Formula; Symmetry; Method; Result
LuPo; Fm-3m; r2SCAN; "volume of the conventional unit cell 239.9 Å³; number of atoms in the cell 8; volume per atom 29.99 Å³"
Hf4ZrSe10; P-3m1; PBE+D3(BJ); "volume of the conventional unit cell 364.0 Å³; number of formula units Z 1; volume per atom 24.27 Å³"
MgNH; P4/nmm; r2SCAN; volume of the conventional unit cell (Z = 2) 67.98 Å³
K2TiFCl4; P4/mmm; PBEsol; "volume of the conventional unit cell 202.0 Å³; number of formula units Z 1"